First-principles data

Formula  Symmetry  Method  Result
EuZnIO6  P312  DFT (r2SCAN)  V_zz(Zn) 2.40 ×10²¹ V/m²; EFG asymmetry parameter η at the Zn site 0.07; Zn quadrupolar coupling magnitude 7.08 MHz; Zn NQR frequency ν_NQR (highest line) 2.12 MHz; V_zz(I) -0.67 ×10²¹ V/m²; EFG asymmetry parameter η at the I site 0.71
Sc2Co2In  Immm  DFT (r2SCAN)  V_zz(Sc) -1.32 ×10²¹ V/m²; EFG asymmetry parameter η at the Sc site 0.59; Sc quadrupolar coupling magnitude 7.01 MHz; Sc NQR frequency ν_NQR (highest line) 1.45 MHz; V_zz(Co) 1.31 ×10²¹ V/m²; EFG asymmetry parameter η at the Co site 0.08
FeTh8S17  C2/m  DFT (r2SCAN)  V_zz(Fe) 17.2 ×10²¹ V/m²; EFG asymmetry parameter η at the Fe site 0.29
Ba2AtBrF2  P4mm  r²SCAN+rVV10  V_zz(F) 0.73 ×10²¹ V/m²; EFG asymmetry parameter η at the F site 0.49
SrCuAs2  I4/mmm  DFT (r2SCAN)  V_zz(Sr) -1.22 ×10²¹ V/m²; EFG asymmetry parameter η at the Sr site 0.00; Sr quadrupolar coupling magnitude 8.98 MHz; Sr NQR frequency ν_NQR (highest line) 1.50 MHz; V_zz(Cu) 1.65 ×10²¹ V/m²; EFG asymmetry parameter η at the Cu site 0.00
Sn5SbSe7  Cmcm  r²SCAN+rVV10  V_zz(Sb) -7.84 ×10²¹ V/m²; EFG asymmetry parameter η at the Sb site 0.01; Sb quadrupolar coupling magnitude 103 MHz; Sb NQR frequency ν_NQR (highest line) 30.9 MHz
C8H4N2S2  P2_1/c  r²SCAN+rVV10  V_zz(N) -7.92 ×10²¹ V/m²; EFG asymmetry parameter η at the N site 0.07; N quadrupolar coupling magnitude 3.91 MHz; N NQR frequency ν_NQR (highest line) 3.00 MHz; V_zz(S) 16.4 ×10²¹ V/m²; EFG asymmetry parameter η at the S site 0.71
CaIrGa4  Pmma  DFT (r2SCAN)  V_zz(Ca) -2.38 ×10²¹ V/m²; EFG asymmetry parameter η at the Ca site 0.96; Ca quadrupolar coupling magnitude 2.35 MHz; Ca NQR frequency ν_NQR (highest line) 0.453 MHz
La2(CN2)3  C2/m  DFT (r2SCAN)  V_zz(La) -4.34 ×10²¹ V/m²; EFG asymmetry parameter η at the La site 0.96; La quadrupolar coupling magnitude 21.6 MHz; La NQR frequency ν_NQR (highest line) 4.18 MHz
Mg2Si2As3P  C2  DFT (r2SCAN)  V_zz(Mg) 1.23 ×10²¹ V/m²; EFG asymmetry parameter η at the Mg site 0.17; Mg quadrupolar coupling magnitude 5.92 MHz; Mg NQR frequency ν_NQR (highest line) 1.77 MHz; V_zz(Si) 0.37 ×10²¹ V/m²; EFG asymmetry parameter η at the Si site 0.86
ScAg2Ga  P6_3/mmc  DFT (r2SCAN)  V_zz(Ga) 9.68 ×10²¹ V/m²; EFG asymmetry parameter η at the Ga site 0.00; Ga quadrupolar coupling magnitude 40.0 MHz; Ga NQR frequency ν_NQR (highest line) 20.0 MHz
Zr4Rh3Cu  Pmmm  DFT (r2SCAN)  V_zz(Cu) -2.64 ×10²¹ V/m²; EFG asymmetry parameter η at the Cu site 0.09; Cu quadrupolar coupling magnitude 14.0 MHz; Cu NQR frequency ν_NQR (highest line) 7.02 MHz
Mo2Ga2C  P6_3/mmc  DFT (r2SCAN)  V_zz(Mo) -4.15 ×10²¹ V/m²; EFG asymmetry parameter η at the Mo site 0.00; Mo quadrupolar coupling magnitude 2.21 MHz; Mo NQR frequency ν_NQR (highest line) 0.662 MHz; V_zz(Ga) -14.4 ×10²¹ V/m²; EFG asymmetry parameter η at the Ga site 0.00
SrLa2Mg  Immm  DFT (r2SCAN)  V_zz(Sr) 4.42 ×10²¹ V/m²; EFG asymmetry parameter η at the Sr site 0.59; Sr quadrupolar coupling magnitude 32.6 MHz; Sr NQR frequency ν_NQR (highest line) 5.28 MHz; V_zz(La) 12.2 ×10²¹ V/m²; EFG asymmetry parameter η at the La site 0.96
Cr3Ga  Pm-3n  DFT (r2SCAN)  V_zz(Cr) -0.74 ×10²¹ V/m²; EFG asymmetry parameter η at the Cr site 0.38; Cr quadrupolar coupling magnitude 2.68 MHz; Cr NQR frequency ν_NQR (highest line) 1.37 MHz; V_zz(Ga) 2.64 ×10²¹ V/m²; EFG asymmetry parameter η at the Ga site 0.00
KPu4Cl12  Im-3  r²SCAN+U  V_zz(K) -0.07 ×10²¹ V/m²; EFG asymmetry parameter η at the K site 0.07; K quadrupolar coupling magnitude 0.100 MHz; K NQR frequency ν_NQR (highest line) 0.050 MHz; V_zz(Cl) 5.83 ×10²¹ V/m²; EFG asymmetry parameter η at the Cl site 0.09
CoNi2Cu  P4/mmm  DFT (r2SCAN)  V_zz(Co) 0.54 ×10²¹ V/m²; EFG asymmetry parameter η at the Co site 0.00; Co quadrupolar coupling magnitude 5.48 MHz; Co NQR frequency ν_NQR (highest line) 1.17 MHz; V_zz(Ni) 0.18 ×10²¹ V/m²; EFG asymmetry parameter η at the Ni site 0.00
Ba4AgI2Br  P2/m  r²SCAN+rVV10  V_zz(Ag) 4.22 ×10²¹ V/m²; EFG asymmetry parameter η at the Ag site 0.83; V_zz(Br) -2.90 ×10²¹ V/m²; EFG asymmetry parameter η at the Br site 0.46; Br quadrupolar coupling magnitude 21.7 MHz; Br NQR frequency ν_NQR (highest line) 11.2 MHz
ScW6Mo5  Immm  DFT (r2SCAN)  V_zz(Sc) 0.67 ×10²¹ V/m²; EFG asymmetry parameter η at the Sc site 0.58; Sc quadrupolar coupling magnitude 3.58 MHz; Sc NQR frequency ν_NQR (highest line) 0.741 MHz
SmCuTeS  Pbca  DFT (r2SCAN)  V_zz(S) 2.45 ×10²¹ V/m²; EFG asymmetry parameter η at the S site 0.94; S quadrupolar coupling magnitude 4.12 MHz; S NQR frequency ν_NQR (highest line) 2.34 MHz
Ca2Rh2As  C2/c  DFT (r2SCAN)  V_zz(As) -4.60 ×10²¹ V/m²; EFG asymmetry parameter η at the As site 0.32; As quadrupolar coupling magnitude 34.6 MHz; As NQR frequency ν_NQR (highest line) 17.6 MHz
C8H18MnN16O6  P-1  r²SCAN+rVV10  V_zz(Mn) 1.40 ×10²¹ V/m²; EFG asymmetry parameter η at the Mn site 0.71; Mn quadrupolar coupling magnitude 11.2 MHz; Mn NQR frequency ν_NQR (highest line) 3.10 MHz
CaCuCrS3  P2_1/m  DFT (r2SCAN)  V_zz(Ca) 1.19 ×10²¹ V/m²; EFG asymmetry parameter η at the Ca site 0.20; Ca quadrupolar coupling magnitude 1.18 MHz; Ca NQR frequency ν_NQR (highest line) 0.251 MHz; V_zz(Cu) -1.10 ×10²¹ V/m²; EFG asymmetry parameter η at the Cu site 0.93
Rb2CdCl3F  Immm  r²SCAN+rVV10  V_zz(Rb) 0.76 ×10²¹ V/m²; EFG asymmetry parameter η at the Rb site 0.85; Rb quadrupolar coupling magnitude 2.47 MHz; Rb NQR frequency ν_NQR (highest line) 1.37 MHz; V_zz(Cd) -4.54 ×10²¹ V/m²; EFG asymmetry parameter η at the Cd site 0.53